DFT results

HSE06 predicts that SrAsF (No. 63) has a theoretical band gap of 0.00 eV.